| formula | space group | functional | result |
|---|---|---|---|
| K2HfTe3 | P21/m | r²SCAN+rVV10 | unit cell volume 411.4 Å³; number of atoms in the cell 12; volume per atom 34.28 Å³ |
| MnCu2In | Fm-3m, no. 225 | r²SCAN+rVV10 | unit cell volume (16 atoms) 231.4 Å³; volume per atom 14.46 Å³ |
| HfTiO4 | Pc, no. 7 | GGA-PBE | unit cell volume (12 atoms) 132.0 Å³; volume per atom 11.00 Å³ |
| LiAg2NbSeS3 | Cm | optB88-vdW | unit cell volume (16 atoms) 448.0 Å³; volume per atom 28.00 Å³ |